* TaTiAl₆ in C2/m: PBEsol unit cell volume (Z = 2) 249.3 Å³
* ScMgPdZn in F4̄3m: r2SCAN unit cell volume (16 atoms) 275.0 Å³, volume per atom 17.19 Å³
* CuBiNCl in R3m: LDA unit cell volume (hexagonal axes, Z = 3) 202.8 Å³, volume per atom 16.90 Å³
* RbBa₂V₂F₁₁ in I4/mmm: r2SCAN+U unit cell volume 542.7 Å³, number of formula units Z 2
* Cs₂CoMnF₆ in Fm3̄m: r2SCAN+rVV10 unit cell volume (Z = 4) 610.4 Å³
* TaW₂CN₂ in P6̄m2: PET-MAD-S 1.6 (machine-learned potential) unit cell volume 62.95 Å³, number of formula units Z 1
* In₄GeTe₄ in I4̄: r2SCAN+rVV10 unit cell volume (18 atoms) 614.7 Å³
* beta-gallium sesquioxide: CHGNet 0.3.0 (machine-learned potential) unit cell volume (Z = 4) 219.1 Å³
* RbNbB₂O₆ in Pna2₁: r2SCAN unit cell volume 551.6 Å³, number of atoms in the cell 40
* wurtzite-stannite CdCu₂SiS₄: SevenNet-l3i5 (machine-learned potential) unit cell volume 312.7 Å³, number of atoms in the cell 16
* W₄Cu in I4/mmm: MACE-MPA-0 (machine-learned potential) unit cell volume (Z = 2) 152.5 Å³
* Mn₃Ni₄Be₂Tl in I4/mmm: r2SCAN+rVV10 unit cell volume (40 atoms) 506.4 Å³, volume per atom 12.66 Å³